DFT results

C₄H₈N₃O₃P (space group No. 4) / r²SCAN+rVV10 shifted to the HSE06 gap / refractive index n (λ → ∞) 1.70 / high-frequency dielectric constant ε_∞ 2.91 / n at 589 nm 1.74 / zero-frequency electronic birefringence Δn(0) 0.204 / birefringence at 589 nm 0.238 / V-number 22
Sr5As4 (space group Cmce) / r²SCAN+rVV10 shifted to the HSE06 gap / refractive index n (λ → ∞) 2.82 / high-frequency dielectric constant ε_∞ 7.96 / n at 589 nm 3.16 / zero-frequency electronic birefringence Δn(0) 0.044 / birefringence at 589 nm 0.146 / direct absorption edge (α = 1 μm⁻¹) 1.48 eV